crystal & space group & system & functional & remark & DFT-RPBE adsorption energy E$_{ads}$ of C [eV] \\
\hline
MgCdPo2 & R3m & (11-20) surface & RPBE & relaxed again to a volume 9% larger than its try's & 5.45 \\